Simulation summary

YZnInTe3 in P21/m | r²SCAN+rVV10 | unit cell volume (Z = 2) 386.6 Å³
Pb4TeSe3 in C2/m | DFT-PBEsol | cell volume 959.3 Å³ | number of formula units Z 4 | volume per atom 29.98 Å³
SbS2 in C2/m | rVV10 | conventional cell volume (Z = 4) 292.0 Å³
Hf2ZrAlC4 in Pmmm | SevenNet-l3i5 (machine-learned potential) | conventional cell volume (8 atoms) 98.41 Å³